Computed values

Compound	Space group	Functional	Remark	Result
Cu$_8$Ho$_8$NiPb$_7$	Fmm2, #42	r²SCAN	4f moments left out	total magnetic moment 0.00 μB/formula unit
I$_4$MgNa$_2$	Pnma, #62	r²SCAN	-	magnetic moment 0.00 μB per formula unit
FeRhZr$_2$	P4/mmm, #123	GAM	other calculations of this phase find no net moment	total magnetic moment 1.31 μB per formula unit
Be2PH	Cmcm	HSEsol	-	net magnetic moment 0.00 μB per formula unit
H$_2$Na$_4$O	R$\bar{3}$m, #166	rev-vdW-DF2	-	magnetic moment per formula unit 0.00 μB
Ge$_7$InZr$_4$	Pmm2, #25	r²SCAN	-	net moment 0.00 μB/formula unit
Ce1 Cr1 O6 Sb1	P3̄1c, trigonal	r2SCAN+U	-	total magnetic moment 0.00 μB per formula unit
Hf$_3$S	Cmcm, #63	r²SCAN	-	net magnetic moment 0.00 μB per formula unit
Mn$_4$Pt$_5$	I4/mmm, #139	r²SCAN	other calculations of this phase find no net moment	net moment 17.98 μB/formula unit
BiNbTi$_2$	P4$_2$/mmc, #131	GGA-PBEsol	-	net moment per formula unit 0.00 μB
CaF$_6$Zn$_2$	Pbcn, #60	r2SCAN+rVV10	-	magnetic moment 0.00 μB per formula unit
BaO$_{11}$V$_6$	Cmcm, #63	r2SCAN+U	-	total spin moment 10.00 μB per formula unit
AgAs$_2$O$_6$	C2/m, #12	r²SCAN	-	total magnetic moment per formula unit 0.00 μB
BaBr$_6$K$_2$Mn	P$\bar{3}$m1, #164	GGA-PBEsol	another spin order may be lower	total spin moment 5.0 μB/formula unit
Fe$_7$Ga	Fm$\bar{3}$m, #225	LDA	-	magnetic moment 15.74 μB/formula unit
CdNiSi2O6	C2/c	r²SCAN	other calculations of this phase find no net moment	total spin moment 2.0 μB/formula unit